Computed values

Mn2Fe9Co (P-6m2) | PET-OMat-S (machine-learned potential) | incompressibility: 171 GPa
LiLaPd6B (F-43m) | r²SCAN | calculated band gap: 0.00 eV
ScCo2Zn10 (Cmcm) | r²SCAN | average Bader volume per Sc atom: 12.0 Å3 | average Bader volume per Co atom: 13.4 Å3 | average Bader volume per Zn atom: 14.4 Å3
CdBeS2 (Pna21) | AMSET without the carriers' screening of phonons (r2SCAN's bands fitted to HSE06's, with spin-orbit coupling) | AMSET hole drift mobility at T = 300 K: 21 cm²/Vs | AMSET power factor S²σ at optimal hole doping at 300 K: 4.1 μW/(cm K²) | Seebeck coefficient calculated with AMSET at 300 K and a hole concentration of 10¹⁹ cm⁻³: 301 μV K⁻¹ | figure of merit zT at 300 K and optimal hole doping, using an assumed value of κ_l: 0.10 | μ_h (AMSET, 300 K, second-best axis): 17 cm²/Vs | polar optical phonon scattering rate of holes in the pure crystal at 300 K: 77.3 per ps
Mg2Zn3CdSe4Te2 (Cm) | HSE | volume per atom: 27.3 Å^3/atom
PbCdSnS3 (P3m1) | MACE-MPA-0 (machine-learned potential) | lowest zone-centre optic mode frequency (negative when imaginary): 44.81 1/cm
AlB2-type titanium diboride | optB86b-vdW | lowest zone-centre optic mode frequency (negative when imaginary): 514.0 1/cm
HgxTi1−xSe (x = 0.933) (F-43m), random mixed crystal | r2SCAN+rVV10 | average magnitude of the local Ti spin moment (atomic spheres): 1.08 μ_B
Sr3Mg2Cu2Sb4 (P-3m1), positive charge carriers (holes) | HSE06 with spin–orbit coupling | maximum S²σ/τ at 300 K: 2.6 ×10¹⁰ W/(m K² s) | maximum S²σ/τ at 600 K: 6.0 ×10¹⁰ W/(m K² s) | maximum S²σ/τ at 900 K: 12 ×10¹⁰ W/(m K² s)
Pt2PdAl (Fmmm), Ga at the Al position, site fraction 1/8 | GGA-PBEsol | substitutional energy: 0.85 eV
Na14Cd2O9 (P-3), C at the O position, Wyckoff position 6g (0.04, 0.69, 0.66) | r2SCAN with HSE06 band edges (remark: further charges may be stable) | (+2/+4) transition level below the conduction band: 1.49 eV | (+1/+2) double donor level above the valence band: 2.17 eV | (+1/+2) double donor level below the conduction band: 0.72 eV | (0/+1) donor level above the valence band: 2.35 eV
chalcopyrite magnesium germanium diarsenide, Mg-site vacancy | HSE | PL FWHM (300 K, electron capture, initial charge -1): 0.27 eV
Mn2Fe3 (C2/c) | r²SCAN | maximum on-site magnetic moment: 3.61 μ_B | saturation magnetization: 2.78 T | magnitude of the spin polarisation P at the Fermi energy: 47 % | energy change from FM to the most stable non-FM ordering: 44 meV per magnetic atom
film of Rh on GaAs(001) | r²SCAN | interfacial energy γ: 0.181 J m⁻²
rock-salt columbium carbide | r²SCAN | niobium phonon band centre: 184 1/cm | carbon phonon band centre: 567 1/cm
Hg3Cd3S5Se (P3m1) | PET-OMAD-S (machine-learned potential) | volume per atom: 25.6 Å^3/atom